Computed values

Calculations on CoPd4Sc5 (P4/mmm) with r2SCAN+SOC yield a Co orbital moment for magnetization along the c axis of 0.044 μ_B and a μ_orb of Co (spins ∥ a) of 0.047 μ_B. With r2SCAN, we obtain for the 119Sn Mössbauer spectrum of Rb2SnO2 (P-1) a site-averaged isomer shift δ_IS (CaSnO3 or SnO2 reference) of 2.02 mm/s. Calculations on Ag2ScGaSe4 (I-4) with PBEsol yield a wavenumber of the lowest-lying optical phonon at the Brillouin zone centre (negative if imaginary) of 22.17 cm⁻¹, a direction-averaged optical dielectric constant of 8.306 and an isotropically averaged refractive index n(λ → ∞) of 2.882. With r2SCAN, we obtain for O6Se2SrZn (P21/c) a d_NN(Se–O) of 1.67 angstrom, a d_NN(Zn–O) of 1.93 angstrom and a d_NN(Sr–O) of 2.48 angstrom. Calculations on AgCa2Ge2Si (Fmmm) with r2SCAN yield an Im ε_inter at ħω = 0.5 eV of 13, an Im ε_inter at ħω = 0.75 eV of 20, an Im ε_inter at ħω = 1 eV of 17, an Im ε_inter at ħω = 1.25 eV of 11, an Im ε_inter at ħω = 1.5 eV of 7.7 and an Im ε_inter at ħω = 2 eV of 14. Calculations on Ruddlesden–Popper Cs2SnI2Cl2 (I4/mmm) with r2SCAN+SOC yield a magnitude of the valence-band spin splitting of 0.00 meV, a linear spin-splitting coefficient for holes of 0.00 eV Å, a conduction band spin-splitting energy of 0.00 meV and a CB spin-splitting coefficient α of 0.00 eV Å. With r2SCAN, we obtain for MoNiP2 (P63/mmc) a Mo 4d orbital occupancy per atom of 5.4, a barycentre of the filled part of the Mo 4d band referenced to the Fermi energy of -3.59 eV, a Ni 3d orbital occupancy per atom of 8.8, a barycentre of the filled part of the Ni 3d band referenced to the Fermi energy of -3.15 eV, a P 3p orbital occupancy per atom of 3.6 and a barycentre of the filled part of the P 3p band referenced to the Fermi energy of -4.99 eV. With r2SCAN, we obtain for AsPRh (P21/c) a ΔE_f of -0.67 eV per atom. Calculations on the point defect v(Cl) in tetragonal BiClO (P4/nmm) with r2SCAN+rVV10 with HSE06 band edges (remark: further charges may be stable) yield a (0/+1) charge transition level above the VBM of 3.31 eV, a (0/+1) charge transition level below the CBM of 0.27 eV, a (-1/0) charge transition level above the VBM of 3.38 eV and a (-1/0) charge transition level below the CBM of 0.20 eV. With HSE06, we obtain for C on Si's site in orthorhombic Sr2Si (Pnma) a (0/+1) charge transition level above the VBM of 0.66 eV and a (0/+1) charge transition level below the CBM of 0.16 eV. With r2SCAN, we obtain for PS3Y4 (Pm-3m) an Im ε_inter at ħω = 3 eV of 2.3 and an Im ε_inter at ħω = 5 eV of 4.8. With HSE06, we obtain for SrTaNO2 (Ima2) a cell volume per atom of 13.1 Å3/atom.